Task: estimate the r2SCAN with HSE06 band edges result for Nd on Mg's site in Mg2GaSbN4 (space group Pmn21) (in equilibrium with the phases into which the crystal would decompose).
Answer: E_form (EF at midgap) 1.14 eV

Q: What does r2SCAN+rVV10 with HSE06 band edges give for interstitial Sb in CsSbH2Cl8 (space group P-1) (in equilibrium with the phases into which the crystal would decompose) (remark: further charges may be stable)?
A: The E_form (EF at midgap) is 1.23 eV.

Q: What does r2SCAN+rVV10 with HSE06 band edges give for Cr replacing Mg (Cr(Mg)) in ordered MgSe0.75S0.25 (space group Pmn2_1, No. 31) (site 2a at 0 0.15 0, in the growth that favours it most)?
A: The E_form (EF at midgap) is 0.94 eV.

Q: What does r2SCAN+rVV10 with HSE06 band edges give for interstitial Ba in rock-salt BaS (space group Fm-3m) (in the growth that favours it most) (remark: further charges may be stable)?
A: The E_form (EF at midgap) is 1.25 eV.

Task: estimate the r2SCAN with HSE06 band edges result for antisite S on the C sublattice (S(C)) in B2CS (space group I-42d, No. 122) (in the growth that favours it most) (remark: further charges may be stable).
Answer: E_form (EF at midgap) 2.86 eV

Task: estimate the r2SCAN with HSE06 band edges result for H at an interstitial site (H(i)) in quartz-type boron arsenate (in the growth that favours it most).
Answer: E_form (EF at midgap) 1.27 eV

Q: What does r2SCAN with HSE06 band edges give for N replacing Se (N(Se)) in GaPSeS3 (space group P1, No. 1) (in the growth that favours it most) (remark: further charges may be stable)?
A: The E_form (EF at midgap) is 1.84 eV.

Task: estimate the r2SCAN with HSE06 band edges result for N on S's site in MgZnSeS (space group R3m) (in the growth that favours it most) (remark: further charges may be stable).
Answer: E_form (EF at midgap) 1.34 eV

Q: What does r2SCAN with HSE06 band edges give for Sb replacing Si (Sb(Si)) in sinoite (disilicon dinitride oxide) (in the growth that favours it most) (remark: further charges may be stable)?
A: The E_form (EF at midgap) is 4.92 eV.

Task: estimate the r2SCAN with HSE06 band edges result for Y vacancy in YBO2Se (space group Cmc21) (in the growth that favours it most).
Answer: E_form (EF at midgap) 2.43 eV

Task: estimate the r2SCAN with HSE06 band edges result for Mg replacing La (Mg(La)) in La5Li5Si4N12 (space group P-4b2, No. 117) (site 2d at 0 0.5 0.5, in the growth that favours it most) (remark: further charges may be stable).
Answer: E_form (EF at midgap) 1.76 eV

Task: estimate the r2SCAN with HSE06 band edges result for Al on Zn's site in ZnSiAsP (space group Cc) (in the growth that favours it most).
Answer: E_form (EF at midgap) 0.35 eV

Q: What does r2SCAN+rVV10 with HSE06 band edges give for Sn vacancy in MgSnSb2 (space group I-42d) (in the growth that favours it most) (remark: further charges may be stable)?
A: The E_form (EF at midgap) is 1.55 eV.

Task: estimate the r2SCAN with HSE06 band edges result for Li replacing Ca (Li(Ca)) in Ca4SiN4 (space group P2_1/c, No. 14) (site 4e at 0.35 0.65 0.23, in the growth that favours it most).
Answer: E_form (EF at midgap) 1.36 eV

Task: estimate the r2SCAN with HSE06 band edges result for a Cu vacancy (V(Cu)) in Cu2AgSbS4 (space group I-42m, No. 121) (in the growth that favours it most).
Answer: E_form (EF at midgap) 0.33 eV

Q: What does r2SCAN with HSE06 band edges give for F on Se's site in YCuSe2 (space group P2/m) (site 2n at 0.26 0.5 0.17, in the growth that favours it most)?
A: The E_form (EF at midgap) is 1.58 eV.

Q: What does r2SCAN with HSE06 band edges give for La replacing Sr (La(Sr)) in V3BiSr2O11 (space group P-1, No. 2) (site 2i at 0.15 0.25 0.48, in the growth that favours it most) (remark: further charges may be stable)?
A: The E_form (EF at midgap) is -0.51 eV.

Q: What does r2SCAN with HSE06 band edges give for a F vacancy (V(F)) in ZrPO4F (space group C2/c, No. 15) (in the growth that favours it most) (remark: further charges may be stable)?
A: The E_form (EF at midgap) is 1.62 eV.

Q: What does r2SCAN with HSE06 band edges give for Ni replacing Al (Ni(Al)) in aluminum nitride (in the growth that favours it most)?
A: The E_form (EF at midgap) is 2.73 eV.

Q: What does r2SCAN+rVV10 with HSE06 band edges give for a K vacancy (V(K)) in K8At5Br3 (space group R-3m, No. 166) (site 18h at 0.16 0.84 0.59, in the growth that favours it most)?
A: The E_form (EF at midgap) is 0.04 eV.

Q: What does r2SCAN with HSE06 band edges give for N replacing Te (N(Te)) in ordered BeTe0.5Se0.5 (space group I-42d, No. 122) (in the growth that favours it most)?
A: The E_form (EF at midgap) is 1.69 eV.

Task: estimate the r2SCAN with HSE06 band edges result for an O interstitial (O(i)) in barium yttrium oxide (space group Pnma, No. 62) (in the growth that favours it most) (remark: further charges may be stable).
Answer: E_form (EF at midgap) 1.49 eV

Task: estimate the r2SCAN with HSE06 band edges result for Sr replacing Rb (Sr(Rb)) in rubidium tungstate (space group C2/m, No. 12) (site 4i at 0.34 0 0.26, in the growth that favours it most).
Answer: E_form (EF at midgap) -0.78 eV

Q: What does r2SCAN with HSE06 band edges give for N on O's site in Ba3Y2O6 (space group I4/mmm) (site 4e at 0 0 0.3, in the growth that favours it most) (remark: further charges may be stable)?
A: The E_form (EF at midgap) is 1.59 eV.

Task: estimate the r2SCAN with HSE06 band edges result for a N interstitial (N(i)) in orthorhombic magnesium silicon nitride (in the growth that favours it most) (remark: further charges may be stable).
Answer: E_form (EF at midgap) 5.34 eV

Q: What does r2SCAN+rVV10 with HSE06 band edges give for antisite Cd on the Te sublattice (Cd(Te)) in cadmium telluromolybdate (space group P-42_1m, No. 113) (in the growth that favours it most)?
A: The E_form (EF at midgap) is 2.88 eV.

Q: What does r2SCAN with HSE06 band edges give for Mo replacing As (Mo(As)) in MgZn2As2O8 (space group P2_1/c, No. 14) (in the growth that favours it most)?
A: The E_form (EF at midgap) is 0.07 eV.

Q: What does r2SCAN+rVV10 with HSE06 band edges give for an In vacancy (V(In)) in InBiBa2S5 (space group Cmc2_1, No. 36) (in the growth that favours it most) (remark: further charges may be stable)?
A: The E_form (EF at midgap) is 1.29 eV.

Q: What does r2SCAN with HSE06 band edges give for a Li interstitial (Li(i)) in lithium hydride (space group Fm-3m, No. 225) (in the growth that favours it most)?
A: The E_form (EF at midgap) is 0.82 eV.

Q: What does r2SCAN with HSE06 band edges give for Al replacing B (Al(B)) in c-boron nitride (in the growth that favours it most)?
A: The E_form (EF at midgap) is 3.00 eV.

Q: What does r2SCAN+rVV10 with HSE06 band edges give for V on Nb's site in sulvanite Cu3NbTe4 (space group P-43m) (in the growth that favours it most)?
A: The E_form (EF at midgap) is 0.02 eV.

Task: estimate the r2SCAN with HSE06 band edges result for Mg replacing Y (Mg(Y)) in Y3O4Br (space group Cmcm, No. 63) (site 4c at 0 0.38 0.25, in the growth that favours it most).
Answer: E_form (EF at midgap) 1.05 eV